Simulation summary

C center in 10-nm-thick Ga₂₁In₁₅N₃₆
functional: VASP (HSE06 on PBE+U geometries)
level above the valence edge: 0.7872 eV
barrier to electron capture: 0.285 eV
log10 of the SRH lifetime: -6.49 s
log10 of the internal quantum efficiency at 10 A/cm²: 1.84 %